Computed values

Crystal	Symmetry	Case	Method	Specific surface energy [J/m²]
Ba8IrPt2Au(001) surface	Cmmm, orthorhombic	terminated by half a plane of Ba2Au over Pt	r²SCAN	0.53
ZnIn2Te4	I-4	(103) surface	r²SCAN+rVV10	0.52
ZnBe3Se4(100) surface	P-43m, cubic	-	r²SCAN	0.78
SrLaSnSbO7(112) surface	Imma, orthorhombic	-	r²SCAN	1.45
LiLu2CuSe4(001) surface	Pm, monoclinic	-	r²SCAN+rVV10	0.38
Ti2Nb(11-22) surface	P6/mmm, hexagonal	-	r²SCAN	2.11
K6Si2OS6(010) surface	P2_1/c, monoclinic	terminated by K over S and K	r²SCAN+rVV10	0.35